Computed values

Within r2SCAN+DMFT at 600 K with a fixed double counting, paramagnetic, Ti3Nb2Ge3 (#193) (double counting: fixed, bands: r2scan, kelvin: 600) is found to have a theoretical paramagnetic-phase band gap from dynamical mean-field theory of 0.0 eV, a ratio of the DMFT effective mass to the band mass of 1.19, a Sommerfeld parameter γ per f.u. in dynamical mean-field theory (DMFT) of 16.9 mJ/(mol K²), a largest long-time local moment (z component, paramagnetic DMFT) of 0.16 Bohr magnetons and a largest single-axis instantaneous local moment from dynamical mean-field theory of 1.70 Bohr magnetons.